rhombohedral Sc2HfN2 in R-3m by GGA-PBEsol => unit-cell volume (hexagonal axes) 208.0 Å³, number of formula units Z 3
monazite-type lanthanum arsenate by r²SCAN => unit-cell volume (Z = 4) 333.8 Å³
cubic cesium lead triiodide by GGA-PBEsol => unit-cell volume 245.6 Å³, number of atoms in the cell 5
Y2FeGe4 in P21 by r²SCAN => unit-cell volume 543.2 Å³, number of formula units Z 4